Q: What does DFT (r2SCAN) give for a-Si0.64B0.36O0.626N0.796 (remark: a learned potential made the glass)?
A: The static dielectric constant is 5.127.

Task: estimate the DFT (LDA) result for an Ag dopant on a Cu site in Ca4Cu (P-1, No. 2) (1-in-6 replacement).
Answer: electronic density of states near the Fermi level (within about 0.4 eV) 1.040 states/eV per atom

Task: estimate the DFT (r2SCAN) result for Cs3ReO5 (Cmcm, No. 63).
Answer: G-modulus 14.7 GPa, elastic modulus 38.2 GPa, ν 0.30, mass density 5.66 g/cc, bulk modulus B 31.2 GPa and A^U 0.28

Q: What does DFT (r2SCAN) give for Ag3Bi2 (C2/m) (on the lattice of Ag3In2)?
A: The electronic density of states near the Fermi level (within about 0.2 eV) is 0.375 states/eV per atom.

Task: estimate the r2SCAN+U+rVV10 result for NaTlMnCl4 (P21/m, No. 11).
Answer: heat of formation -1.57 eV atom⁻¹

Task: estimate the DFT (r2SCAN) result for Li6Ir2O7 (P-1).
Answer: calculated band-gap energy 0.29 eV

Task: estimate the DFT (r2SCAN) result for K2PtCl4F2 (I4/mmm).
Answer: heat of formation -1.73 eV atom⁻¹

Task: estimate the DFT (r2SCAN) result for Mg2ZnRuO6 (R3, No. 146) (evaluated at temperature T = 300 K).
Answer: κph ∥ a 3.0 W/(m·K), κL along b 3.0 W/(m·K) and phonon thermal conductivity parallel to c 2.8 W/(m·K)